Computed values

| Compound | Space group | Theory | λep⟨(ħω)²⟩ in r²SCAN, including any correction for spin–orbit coupling [meV²] | r2SCAN logarithmically averaged phonon energy ħω_log, with the spin-orbit coupling correction if any [meV] |
|---|---|---|---|---|
| LiSb₂Te₄ | R3̄m | Eliashberg theory (on r2SCAN's linear response, with PBEsol's spin-orbit correction) | 52 | 8.0 |